Computed values

crystal & symmetry & system & theory & remark & result \\
\hline
AgInS$_{2}$ (silver indium disulfide) & #160 & - & r²SCAN shifted to the HSE06 gap & - & computed onset energy in excess of the band gap E$_{g}$ 0.32 eV; direct absorption edge (α = 10 μm⁻¹) 3.04 eV; optical absorption coefficient for vertical transitions at a wavelength of 589 nm 3.1 per μm; ideal PCE at 0.5 μm absorber thickness (direct transitions only) 20.4 % \\
Ta7Nb8C16Bi & P-1 & (10-3) surface & r²SCAN & - & workfunction 3.51 eV \\
Cd3BeTe4 & I-42m & In on Cd's site, site 4d at 0 0.5 0.25, in the growth that favours it most & r²SCAN+rVV10 with HSE06 band edges & - & formation energy at the VBM for charge state +1 -0.77 eV; formation energy at the VBM for charge state -1 2.84 eV; formation energy at the VBM for charge state -2 5.62 eV; formation energy at the VBM for charge state -3 7.88 eV \\
NaInWF$_{6}$ & #163 & - & r²SCAN+U shifted to the HSE06 gap & - & index of refraction at 589 nm for light polarized perpendicular to the c-axis 1.67; refractive index at 589 nm for light polarized along c 1.68 \\
diamond-cubic Ge & Fd-3m & C on Ge's site next to Sb on Ge's site & HSE & - & M$_{tot}$ (q = +1) 0 μB \\
Er$_{3}$Pd$_{7}$P$_{4}$ & #12 & - & r²SCAN & - & unscreened Drude plasma frequency ħω_p 2.63 eV; minimum unscreened plasma energy over polarizations 2.18 eV; lowest plasmon energy ħω_pl 16.52 eV; fraction of incident sunlight absorbed by an opaque specimen 51 %; fraction of daylight transmitted by a 10-nm-thick film 32 %; energy width ΔE of the hyperbolic window 0.00 eV \\
Zr$_{2}$NiP & #11 & - & r²SCAN & - & EPC constant λ 0.36; Σλ_ν/λ for the three lowest phonon branches (ν = 1–3) 19 %; T$_{c}$ 0.13 K; superconducting critical temperature T$_{c}$ (anisotropic calculation) 0.14 K; Tc (McMillan) 0.15 K; Tc (Allen-Dynes) 0.15 K \\
(0001) YPt$_{2}$Pd$_{3}$ surface & #166 & slab thickness = 7.0 Å & GGA-PBEsol & - & workfunction 4.29 eV \\
ordered AlAs$_{0.8}$Sb$_{0.2}$ & #82 & +1.6% axial strain in the [001] direction & GGA-PBEsol & without LO-TO splitting & maximum zone-center phonon frequency (no LO-TO splitting) 345 cm-1 \\
BiCuZrS$_{4}$ & #74 & - & r²SCAN with spin–orbit coupling & The undoped crystal's own electrons and holes change the coefficient by 10 μV/K or more up to 10¹⁹ per cm³ at 600 K and up to 10²⁰ at 900 K, and the second set's often at heavier doping and lower temperature too. Those values, of which some even have their sign reversed, hang on the gap, and on giving electrons and holes the same relaxation time. r2SCAN usually makes a gap too narrow. HSE06 gives these bands a gap of 0.87 eV & intrinsic σ/τ along c at 300 K 0.00063 ×10¹⁸ per Ω m s; intrinsic σ/τ along c at 600 K 0.075 ×10¹⁸ per Ω m s; intrinsic σ/τ along c at 900 K 0.43 ×10¹⁸ per Ω m s \\
MoMn$_{5}$ & #216 & - & r²SCAN & - & electric field gradient V$_{zz}$ at Mo -3.22 ×10²¹ V/m²; molybdenum electric field gradient (EFG) asymmetry parameter 0.00; Mo NQCC (absolute value) 1.72 MHz; highest zero-field quadrupole resonance frequency of the Mo nuclei 0.515 MHz \\
La2AgAl2 & C2/m & - & r²SCAN & - & σ$_{abs}$/V for a small spherical nanoparticle in water at λ = 400–700 nm 20 μm²/μm³; σ$_{abs}$/V for a small spherical nanoparticle in water at λ = 700–1350 nm 5.6 μm²/μm³ \\
Sn$_{2}$P$_{5}$O$_{15}$ & #7 & - & r²SCAN & - & single-crystal elastic constant C46 -0.5 GPa \\
Pd$_{2}$Ag$_{5}$ & #12 & neutral missing palladium atom, supercell size: 28 atoms, chemical potential limit: Ag-rich & GGA-PBEsol & - & E$_{form}$ 0.94 eV \\
La$_{4}$NiCo$_{3}$O$_{12}$ & #2 & 300 K & r²SCAN+U & - & phonon frequency at 50% of cumulative κ$_{lat}$ (grain size 100 nm) 75 cm-1; phonon frequency at 90% of cumulative κ$_{lat}$ (grain size 100 nm) 281 cm-1 \\
La5YSn3 & P63/mcm & - & r²SCAN & - & saturation magnetization 0.20 T; spin polarization at E$_{F}$ 35 % \\